Computed values

r2SCAN+rVV10 predicts that cubic GaN(100) covered by hexagonal MoP(10-10) has a smallest cross-interface atomic separation of 1.62 angstrom and an interface dipole (ID) of -1.45 eV.

r2SCAN+rVV10 predicts that rhombohedral Sb2Te3(0001) covered by tetragonal MoSi2(101) has a smallest cross-interface atomic separation of 2.54 angstrom and an interface dipole (ID) of 0.65 eV.

r2SCAN+rVV10 predicts that cubic Y3Al5O12(100) covered by hexagonal YSi2(10-10) has a smallest cross-interface atomic separation of 1.70 angstrom and an interface dipole (ID) of 1.66 eV.

r2SCAN+rVV10 gives cubic AlP(110) covered by hexagonal TaSi2(10-10) a smallest cross-interface atomic separation of 2.37 angstrom and an interface dipole (ID) of -1.06 eV.

r2SCAN+rVV10 predicts that orthorhombic LaOS(201) covered by hexagonal WN(10-10) has a smallest cross-interface atomic separation of 1.78 angstrom and an interface dipole (ID) of 1.49 eV.

r2SCAN+rVV10 gives tetragonal SnF4(001) covered by cubic HoRh(111) a smallest cross-interface atomic separation of 2.10 angstrom.

r2SCAN+rVV10 predicts that tetragonal Ba3In2O6(001) covered by TaN(11-20) [P-62m] has a smallest cross-interface atomic separation of 1.86 angstrom.

r2SCAN+rVV10 predicts that I41/amd MoB(001) on I41md NbAs(001) has a smallest cross-interface atomic separation of 2.30 angstrom.

r2SCAN+rVV10 predicts that Fm-3m PtIn2(110) on R-3c LaAlO3(10-14) has a smallest cross-interface atomic separation of 2.20 angstrom and an interface dipole (ID) of 0.75 eV.

r2SCAN+rVV10 predicts that monoclinic ZrS3(001) covered by monoclinic ZnSiO3(100) has a smallest cross-interface atomic separation of 2.48 angstrom.

r2SCAN+rVV10 gives cubic GaN(110) covered by tetragonal NbP(001) a smallest cross-interface atomic separation of 2.15 angstrom.

r2SCAN+rVV10 gives Pnma PdSi(101) on Pm-3m KTaO3(110), fit 2 a smallest cross-interface atomic separation of 1.67 angstrom and an interface dipole (ID) of 0.852 eV.

r2SCAN+rVV10 gives cubic BaS(100) covered by cubic TiN(100) a smallest cross-interface atomic separation of 2.88 angstrom and an interface dipole (ID) of 0.634 eV.

r2SCAN+rVV10 predicts that tetragonal InGaAs2(100) [zincblende (110)] covered by cubic Co2MnGe(110) has a smallest cross-interface atomic separation of 2.30 angstrom and an interface dipole (ID) of 0.41 eV.

r2SCAN+rVV10 gives Pm-3m ZrRu(110) on Pnma YF3(111) a smallest cross-interface atomic separation of 2.14 angstrom and an interface dipole (ID) of 0.62 eV.

r2SCAN+rVV10 predicts that triclinic In4Sn3O12(001) covered by hexagonal Ta2AlC(0001) has a smallest cross-interface atomic separation of 1.85 angstrom and an interface dipole (ID) of 0.35 eV.

r2SCAN+rVV10 gives tetragonal NbAs(001) covered by cubic Pd(100) a smallest cross-interface atomic separation of 2.42 angstrom.

r2SCAN+rVV10 gives I4/m Ti5Te4(110) on Fm-3m RbI(100) a smallest cross-interface atomic separation of 3.13 angstrom and an interface dipole (ID) of 0.804 eV.

r2SCAN+rVV10 predicts that hexagonal ZnS(0001)A [4H polytype] covered by monoclinic TaAs2(100) has a smallest cross-interface atomic separation of 2.38 angstrom and an interface dipole (ID) of 0.01 eV.

r2SCAN+rVV10 gives tetragonal ZnSnP2(100) covered by orthorhombic Y3Ge5(011) a smallest cross-interface atomic separation of 2.29 angstrom and an interface dipole (ID) of -0.376 eV.

r2SCAN+rVV10 gives orthorhombic TiP2S6(100) covered by cubic ZrW2(100) a smallest cross-interface atomic separation of 2.33 angstrom and an interface dipole (ID) of -1.76 eV.

r2SCAN+rVV10 predicts that Fm-3m TaN(100) on C2/m In2Si2O7(110) has a smallest cross-interface atomic separation of 2.03 angstrom and an interface dipole (ID) of -1.43 eV.

r2SCAN+rVV10 predicts that cubic TbN(100) covered by tetragonal TaP(001) has a smallest cross-interface atomic separation of 2.08 angstrom.

r2SCAN+rVV10 gives orthorhombic Ca2Ga2O5(010) covered by cubic Nb3Ge(110) a smallest cross-interface atomic separation of 1.86 angstrom and an interface dipole (ID) of -0.704 eV.